According to r2SCAN+U, Rb₂Pu₂O₅ (P4/mmm, #123) has a size of the spin moment per plutonium atom with spin-orbit interaction included of 3.29 μB. At the r²SCAN level, HfRh₂Au (P4/mmm, #123) shows a size of the spin moment per rhodium atom with spin-orbit interaction included of 0.21 μB and a total spin moment M_spin with spin–orbit coupling (SOC) of 0.39 μB per formula unit. At the r2SCAN+U level, Cs₃Pb₂CuF₉ (C2/m, #12) shows a size of the spin moment per copper atom with spin-orbit interaction included of 0.79 μB. At the r2SCAN+U level, Cs₂NpI₅Br (I4mm, #107) shows a size of the spin moment per neptunium atom with spin-orbit interaction included of 2.91 μB. At the r2SCAN+U level, Ra₂UF₈ (C2/m, #12) shows a size of the spin moment per uranium atom with spin-orbit interaction included of 1.59 μB and a total spin moment M_spin with spin–orbit coupling (SOC) of 1.92 μB per formula unit. According to r²SCAN, Fe₂Pd₂Au (C2/m, #12) has a size of the spin moment per iron atom with spin-orbit interaction included of 3.28 μB, a size of the spin moment per palladium atom with spin-orbit interaction included of 0.30 μB and a total spin moment M_spin with spin–orbit coupling (SOC) of 7.04 μB per formula unit. At the r²SCAN level, CrCo₂Ir (Ama2, #40) shows a size of the spin moment per chromium atom with spin-orbit interaction included of 2.65 μB, a size of the spin moment per cobalt atom with spin-orbit interaction included of 1.78 μB, a size of the spin moment per iridium atom with spin-orbit interaction included of 0.47 μB and a total spin moment M_spin with spin–orbit coupling (SOC) of 0.97 μB per formula unit. At the r²SCAN level, HfZrFeRu (F4̄3m, #216) shows a size of the spin moment per iron atom with spin-orbit interaction included of 1.29 μB. At the r2SCAN+rVV10 level, Rb₂Cu₂VTe₄ (C222, #21) shows a size of the spin moment per vanadium atom with spin-orbit interaction included of 1.44 μB and a total spin moment M_spin with spin–orbit coupling (SOC) of 1.02 μB per formula unit. At the r²SCAN level, NiPd₉Sn₂ (P4/mmm, #123) shows a size of the spin moment per nickel atom with spin-orbit interaction included of 1.29 μB and a total spin moment M_spin with spin–orbit coupling (SOC) of 2.07 μB per formula unit. According to r²SCAN, Ni₅Pd₂Pt₅ (C2/m, #12) has a size of the spin moment per nickel atom with spin-orbit interaction included of 0.98 μB, a size of the spin moment per palladium atom with spin-orbit interaction included of 0.25 μB, a size of the spin moment per platinum atom with spin-orbit interaction included of 0.37 μB and a total spin moment M_spin with spin–orbit coupling (SOC) of 6.80 μB per formula unit. At the r²SCAN level, Hf₂CrCo₃ (R3̄m, #166) shows a size of the spin moment per hafnium atom with spin-orbit interaction included of 0.30 μB, a size of the spin moment per chromium atom with spin-orbit interaction included of 2.18 μB, a size of the spin moment per cobalt atom with spin-orbit interaction included of 1.38 μB and a total spin moment M_spin with spin–orbit coupling (SOC) of 5.12 μB per formula unit.